First-principles data

Within r²SCAN, Al₂Ir₂La (space group I4/mmm) is found to have an energy above hull of 37 meV/atom, a cohesive energy of 6.00 eV/atom, a states at Fermi level of 0.54 per eV per atom, an unenhanced Sommerfeld coefficient of 6.30 mJ/(mol K²), a density of 10.14 g/cm³ and a formation energy with spin-orbit coupling of -0.912 eV/atom.
Sr8RhAu2In (space group P2/m) was studied in r²SCAN, where its energy above hull equals 84 meV/atom, its cohesive energy equals 2.81 eV/atom, its states at Fermi level equals 0.68 per eV per atom, its unenhanced Sommerfeld coefficient equals 19.2 mJ/(mol K²), its density equals 4.29 g/cm³ and its formation energy with spin-orbit coupling equals -0.387 eV/atom.
Within r²SCAN, Ga13Al3 (space group P1) is found to have an energy above hull of 94 meV/atom, a cohesive energy of 2.89 eV/atom, a states at Fermi level of 0.33 per eV per atom, an unenhanced Sommerfeld coefficient of 12.3 mJ/(mol K²) and a density of 5.77 g/cm³.
Within PBEsol+DMFT, Ni₄HfS₄ (space group I4̄2m) is found to have an electronic heat capacity coefficient γ of 59.409 mJ/(mol K²).
Within r2SCAN+rVV10, amorphous La47Hf30Al23 oxide (remark: a learned potential made the glass) is found to have a vibrational entropy at 300 K of 2.63 k_B per atom and a zero-point energy of 63.8 meV/atom.
V3P (space group I-4) was studied in r²SCAN, where its energy above hull equals 16 meV/atom, its cohesive energy equals 5.07 eV/atom, its states at Fermi level equals 0.71 per eV per atom, its unenhanced Sommerfeld coefficient equals 6.64 mJ/(mol K²) and its density equals 5.99 g/cm³.
BiTi₅ (space group Cmmm) was studied in r²SCAN, where its energy above hull equals 19 meV/atom, its cohesive energy equals 4.39 eV/atom, its states at Fermi level equals 0.84 per eV per atom, its unenhanced Sommerfeld coefficient equals 11.82 mJ/(mol K²), its density equals 6.68 g/cm³ and its formation energy with spin-orbit coupling equals -0.086 eV/atom.
IrRuO₄(010) (space group Cmmm) (t_film = 9.5 Å) was studied in PBEsol+DMFT, where its electronic heat capacity coefficient γ equals 13.734 mJ/(mol K²).
Within r2SCAN+rVV10, YSc2Te4 (space group Cmcm) is found to have an energy above hull of 57 meV/atom, a cohesive energy of 4.73 eV/atom, a states at Fermi level of 0.54 per eV per atom, an unenhanced Sommerfeld coefficient of 8.89 mJ/(mol K²), a density of 5.66 g/cm³ and a formation energy with spin-orbit coupling of -1.466 eV/atom.
Within r²SCAN, InAg₂Mg (space group P4/mmm) is found to have an energy above hull of 30 meV/atom, a cohesive energy of 2.59 eV/atom, a states at Fermi level of 0.26 per eV per atom, an unenhanced Sommerfeld coefficient of 2.48 mJ/(mol K²) and a density of 7.75 g/cm³.
SnIn₅Mg (space group P4/mmm) was studied in r²SCAN, where its cohesive energy equals 2.42 eV/atom, its states at Fermi level equals 0.41 per eV per atom, its unenhanced Sommerfeld coefficient equals 6.72 mJ/(mol K²), its density equals 6.42 g/cm³ and its formation energy with spin-orbit coupling equals 0.006 eV/atom.
PdPt12Zn3 (space group P4/mmm) was studied in r²SCAN, where its energy above hull equals 0.0 meV/atom, its cohesive energy equals 5.09 eV/atom, its states at Fermi level equals 0.79 per eV per atom, its unenhanced Sommerfeld coefficient equals 29.6 mJ/(mol K²), its density equals 18.46 g/cm³ and its formation energy with spin-orbit coupling equals -0.276 eV/atom.
Within r²SCAN, RuPrSi₂ (space group P2₁/m) is found to have a vibrational entropy (50 K) of 8.0 J/(mol K), a vibrational entropy (100 K) of 30.8 J/(mol K), a vibrational entropy (200 K) of 75.6 J/(mol K), a vibrational entropy (298 K) of 109.6 J/(mol K), a vibrational entropy (600 K) of 174.8 J/(mol K) and a vibrational entropy (1000 K) of 224.8 J/(mol K).
EuGa4 (space group I4/mmm) was studied in r²SCAN, where its energy above hull equals 0.0 meV/atom, its cohesive energy equals 3.21 eV/atom, its states at Fermi level equals 0.27 per eV per atom, its unenhanced Sommerfeld coefficient equals 3.15 mJ/(mol K²) and its density equals 7.09 g/cm³.
Zn₉Pt₂Sr (space group I4₁/amd) was studied in r²SCAN, where its energy above hull equals 0.0 meV/atom, its cohesive energy equals 2.63 eV/atom, its states at Fermi level equals 0.51 per eV per atom, its unenhanced Sommerfeld coefficient equals 14.4 mJ/(mol K²), its density equals 9.08 g/cm³ and its formation energy with spin-orbit coupling equals -0.421 eV/atom.
LiBa3SbO6 (space group R-3c) was studied in r²SCAN, where its vibrational entropy (50 K) equals 30 J/(mol K), its vibrational entropy (100 K) equals 94 J/(mol K), its vibrational entropy (200 K) equals 207 J/(mol K), its vibrational entropy (298 K) equals 293 J/(mol K), its vibrational entropy (600 K) equals 468 J/(mol K) and its vibrational entropy (1000 K) equals 604 J/(mol K).
Within r²SCAN, Ru₂Ba₃O₉ (space group R3̄c) is found to have a vibrational entropy (50 K) of 41 J/(mol K), a vibrational entropy (100 K) of 118 J/(mol K), a vibrational entropy (200 K) of 253 J/(mol K), a vibrational entropy (298 K) of 360 J/(mol K), a vibrational entropy (600 K) of 577 J/(mol K) and a vibrational entropy (1000 K) of 749 J/(mol K).
Ti₈ON₇ (space group Fm3̄m) was studied in r²SCAN, where its energy above hull equals 2 meV/atom, its cohesive energy equals 6.66 eV/atom, its states at Fermi level equals 0.39 per eV per atom, its unenhanced Sommerfeld coefficient equals 14.7 mJ/(mol K²) and its density equals 5.41 g/cm³.
Sn₉In₂Ba (space group R3̄m) was studied in r²SCAN, where its energy above hull equals 215 meV/atom, its cohesive energy equals 2.99 eV/atom, its states at Fermi level equals 0.51 per eV per atom, its unenhanced Sommerfeld coefficient equals 14.5 mJ/(mol K²), its density equals 6.48 g/cm³ and its formation energy with spin-orbit coupling equals 0.024 eV/atom.
Within r²SCAN, Ni₂MgSb (space group Fm3̄m) is found to have an energy above hull of 127 meV/atom, a cohesive energy of 3.59 eV/atom, a states at Fermi level of 0.39 per eV per atom, an unenhanced Sommerfeld coefficient of 3.68 mJ/(mol K²), a density of 7.67 g/cm³ and a formation energy with spin-orbit coupling of -0.198 eV/atom.
Within PBEsol+DMFT, Ni₂BaAs₂ (space group I4/mmm) (cell parameters taken from BaRu₂As₂) is found to have an electronic heat capacity coefficient γ of 10.480 mJ/(mol K²).
Zn₃CoCa (space group Pm3̄m) (at 15 gigapascals) was studied in PBEsol+DMFT, where its electronic heat capacity coefficient γ equals 4.735 mJ/(mol K²).
Within r²SCAN, SiSe₂O₆ (space group P2₁/c) is found to have a vibrational entropy (50 K) of 9.0 J/(mol K), a vibrational entropy (100 K) of 32.4 J/(mol K), a vibrational entropy (200 K) of 88.2 J/(mol K), a vibrational entropy (298 K) of 141.3 J/(mol K), a vibrational entropy (600 K) of 266.4 J/(mol K) and a vibrational entropy (1000 K) of 372.6 J/(mol K).
RuLaAsN (space group P4/nmm) was studied in r²SCAN, where its energy above hull equals 0.0 meV/atom, its cohesive energy equals 5.45 eV/atom, its states at Fermi level equals 0.31 per eV per atom, its unenhanced Sommerfeld coefficient equals 2.96 mJ/(mol K²) and its density equals 7.89 g/cm³.